First-principles data

Formula; Space group; System; Method; Remark; Result
FePtGa; P6₃/mmc, No. 194; -; r²SCAN; -; "modulus of elasticity in shear 42 GPa; Young's modulus E 116 GPa"
Mg₂B₂O₅; P-1, No. 2; Be replacing B, Wyckoff position 2i (0.16, 0.12, 0.83); r2SCAN with HSE06 band edges; further charges may be stable; "ZPL of the conduction-band-to-defect transition (initial charge state 0) 4.94 eV; lattice relaxation energy for electron capture by the 0 charge state 1.47 eV; avg. phonon energy (e⁻ capture at q = 0) 84 meV; Huang–Rhys factor (lower bound) for electron capture in the 0 charge state 17.5; classical nonradiative multiphonon (NMP) barrier for electron capture in charge state 0 2.04 eV; vertical emission energy for radiative electron capture by the 0 state 3.47 eV"
BaSbO2I; Cmcm; -; r2SCAN+rVV10; -; calculated spin-orbit-corrected direct band-gap energy 3.05 eV
Mg₂ZnAsN; P4/mmm, No. 123; -; r2SCAN with spin–orbit coupling; -; "spin-splitting energy ΔE (VB) 0.00 meV; coefficient α of the SOC-induced valence-band spin splitting 0.00 eV Å; CB spin splitting 0.00 meV; SOC-induced spin-splitting parameter α (conduction band) 0.00 eV Å"
CaTi₂O₅; Pbam, No. 55; Li replacing Ca, under the most favorable growth conditions for the defect; r2SCAN with HSE06 band edges; further charges may be stable; "E_f(q = +1, EF = E_VBM) 1.73 eV; E_f(q = 0, EF = E_VBM) 2.19 eV; E_f(q = -1, EF = E_VBM) 3.28 eV"
ordered Hf₀.₅Zr₁.₅Rh; P4mm, No. 99; -; r²SCAN; -; "Drude plasma frequency 3.89 eV; root-mean-square Fermi velocity 3.95 ×10⁵ m/s; resistivity–mean free path product (ρλ) 13.9 ×10⁻¹⁶ Ω m²; ωp,min 3.35 eV; highest plasma frequency ωp in any direction 4.13 eV; figure of merit ρλ along the optimal transport axis 12.4 ×10⁻¹⁶ Ω m²"
(101)-oriented NbMnP surface; Pnma, No. 62; -; r²SCAN; -; work function 4.10 eV
LaPd7Si2; P21/m; no spin; r²SCAN; -; "theoretical density 9.26 g/cm3; cohesive energy per atom 4.84 eV atom⁻¹; N(EF) 0.451 per eV per atom"